According to DFT (r2SCAN), TaAl in P21/m has a CIELAB lightness of 76, an a* of 2, a CIE b* of 1 and a C* value in CIELAB color space of 2. According to r2SCAN+rVV10, BiSr$_{2}$Se$_{4}$ in Pbam, no. 55 has a CIELAB lightness of 52, an a* of 3, a CIE b* of -13 and a C* value in CIELAB color space of 13. According to DFT (r2SCAN), Ga$_{9}$Cu$_{2}$Ba$_{3}$ in Immm, no. 71 has a CIELAB lightness of 82, an a* of 1, a CIE b* of 0.00 and a C* value in CIELAB color space of 1. According to DFT (r2SCAN), Fe2CoPd3 in Cmmm has a CIELAB lightness of 83, an a* of 0.00, a CIE b* of 2 and a C* value in CIELAB color space of 2.